DFT results

Within r2SCAN, amorphous Ga0.7Si0.3O1.65 on 4H-SiC (remark: a learned potential made the glass) is found to have an insulator density of 3.774 g/cm³ and an insulator's optical permittivity of 2.767.
the amorphous La0.6Si0.4O1.7/4H-SiC insulator-semiconductor interface was studied in r2SCAN (remark: a learned potential made the glass), where its insulator density equals 4.930 g/cm³ and its insulator's optical permittivity equals 3.391.
Within r2SCAN, the amorphous Nb0.7Zr0.3O2.35/4H-SiC insulator-semiconductor interface (remark: a learned potential made the glass) is found to have an insulator density of 3.80 g/cm³ and an insulator's optical permittivity of 3.67.
the amorphous CaZrO3/GaN insulator-semiconductor interface was studied in r2SCAN (remark: a learned potential made the glass), where its insulator density equals 4.05 g/cm³ and its insulator's optical permittivity equals 3.63.
the amorphous Ge0.9Hf0.1O1.22N0.52/4H-SiC insulator-semiconductor interface was studied in r2SCAN (remark: a learned potential made the glass), where its insulator density equals 4.417 g/cm³.